With DFT-r2SCAN, we obtain for Sr3Cu2P4 [C2/m] a G of 32.9 GPa, a Young's modulus of 83.6 GPa, a Poisson's ratio of 0.27, a density ρ of 4.39 g/cc, a bulk modulus B of 59.5 GPa and a universal elastic anisotropy (AU) of 1.1.
Calculations on cubic TiN(100) deposited on orthorhombic BaCu₂Se₂(100) with r²SCAN+rVV10 with HSE06 band edges (remark: this method failed a lab check: a barrier's change between two metals on one substrate) yield an Ec − EF at the interface of 0.488 eV and an EF − Ev at the interface of 1.20 eV.
With r²SCAN+rVV10 shifted to the HSE06 gap, we obtain for CaSn5Se6 [C2/m] a theoretical absorption onset energy minus bandgap of 0.27 eV, a threshold energy for direct absorption of 10 per micrometer of 1.20 eV, an absorption coefficient at 589 nm from direct transitions of 61 per μm and a η_max of an ideal 0.5 μm thick solar cell (direct transitions only) of 8.3 %.
Calculations on BiRhRuO₆ [P2₁/m] with r²SCAN+rVV10 yield a theoretical bandgap of 0.00 eV.